First-principles data

r²SCAN predicts that Sr2RhIrO6 [C2/m] has a closest Ir–O contact distance of 1.98 Å, a closest Rh–O contact distance of 2.04 Å and a closest Sr–O contact distance of 2.41 Å.
r2SCAN+rVV10 gives Mn4CN [I-4m2] a crystallographic density Dx of 5.98 g/cc, a decomposition energy (negative if stable) of 48 meV/atom, an E_coh of 4.67 eV atom⁻¹ and a Fermi-level density of states of 0.48 per eV per atom.
SevenNet-0 (machine-learned potential) predicts that Sr4OSe3 [P4/mmm] has an enthalpy of formation of -2.09 eV atom⁻¹.
r²SCAN predicts that LuHgPb [P63/mmc] has an enthalpy of formation of -0.24 eV atom⁻¹.
r²SCAN predicts that Ti2Nb2GaC3 [P63/mmc] has a ρλ along the worst axis of 16.0 ×10⁻¹⁶ Ω m².
r2SCAN+U gives FrCoF4 [P-1] an electron DOS effective mass of 30 m_0, a conduction band effective density of states Nc at room temperature of 4e+21 cm^-3, a ΔE to next CB (same spin) of 0.03 eV, a hole effective mass of 45 m_0, a hole DOS mass mdh of 19 m_0 and a valence band effective density of states Nv at room temperature of 2.1e+21 cm^-3.
r²SCAN gives crystalline Ti3Nb on amorphous HfO2 with 7 O/nm² between them (remark: a learned potential made the glass) a separated-electrode WF of 4.467 eV and an ideal work of separation with unrelaxed surfaces of 3.597 J/m2.
r²SCAN gives SrMg11Au [C2/m] an average Sr Bader charge of 1.26 e and an average Au Bader charge of -5.16 e.
r²SCAN gives MgRuO4 [P2_1/c] a zz component of the Mg electric-field-gradient tensor in its principal axis system of 0.96 ×10²¹ V/m², an asymmetry parameter of the electric field gradient at Mg of 0.85, an absolute value of the nuclear quadrupole coupling constant of magnesium of 4.60 MHz, a highest NQR transition frequency for Mg of 1.25 MHz, a zz component of the Ru electric-field-gradient tensor in its principal axis system of 13.2 ×10²¹ V/m² and an asymmetry parameter of the electric field gradient at Ru of 0.83.
r2SCAN+rVV10 gives chalconatronite (Na2Cu(CO3)2·3H2O) a C11 of 63.3 GPa, a C12 of 26.1 GPa, a C13 of 24.6 GPa, a C22 of 64.4 GPa, a C23 of 32.6 GPa and a C33 of 63.3 GPa.
r²SCAN gives SrNbO3 [Pnma] a partial DOS of Sr 4d states at EF per eV and Sr atom of 0.046, a partial DOS of Nb 4d states at EF per eV and Nb atom of 1.05 and a partial DOS of O 2p states at EF per eV and O atom of 0.058.
HSE06 predicts that S on O's site next to a vacancy of Si in α-quartz SiO2 [P3221] has a net magnetic moment of the defect with charge +2 of 0 Bohr magnetons, a net magnetic moment of the defect with charge 0 of 0 Bohr magnetons and a net magnetic moment of the defect with charge -2 of 0 Bohr magnetons.
r²SCAN gives Mg4IrPtSi2 [P-6m2] an elastic shear modulus of 74.9 GPa, a Young's modulus of 184 GPa, a Poisson's ratio ν of 0.23, a crystallographic density Dx of 6.71 g/cc, an inverse volume compressibility of 107 GPa and a universal anisotropy index A^U of 0.27.
r2SCAN+rVV10 predicts that CoNiCl6 [P-31m] has an enthalpy of formation of -0.82 eV atom⁻¹.
r²SCAN predicts that CaAuCd3 [I4mm] has an enthalpy of formation of -0.38 eV atom⁻¹.
r²SCAN gives Ta3RhAl2C [Fd-3m] a volume of 14.2 Å^3/atom.
r2SCAN+D3(BJ) predicts that TiNI [P4/nmm] has an enthalpy of formation of -1.30 eV atom⁻¹.
HSE06 predicts that Br diffusing interstitially in diamond-cubic C [Fd-3m] (singly positive) has a ΔEm for 3D migration of 5.53 eV.
r2SCAN+rVV10 predicts that C20H16Cl2N4O8Pt [P-1] has a C45 of 3.0 GPa, a C46 of 4.1 GPa and a C56 of 0.9 GPa.
dielectric-dependent PBE0 predicts that amorphous SiZrO4 on 4H-SiC (remark: a learned potential made the glass) has a calculated band gap of the dielectric of 7.309 eV.
SevenNet-0+D3(BJ) (machine-learned potential) predicts that C5H10F6N2O4Se2 [P2_1/c] has a Hill-averaged shear modulus GH of 2.79 GPa, an E_Hill of 7.57 GPa and a Poisson's ratio (Hill) of 0.357.
LDA predicts that Sr2AlNbO6 [Fm-3m] (+2% (111) biaxial strain) has a calculated E_gap of 2.91 eV.
r²SCAN gives CaCuO2 [P4/mmm] a spin polarisation of the current along its most favourable direction of 0.00 %, a max. AM spin splitting of 0.00 eV and an average altermagnetic (AM) splitting of opposite-spin bands of 0.000 eV.
r2SCAN+rVV10 predicts that Mg2Fe2Se5 [P2_1/m] has a net magnetic moment μ of 0.00 μ_B/atom.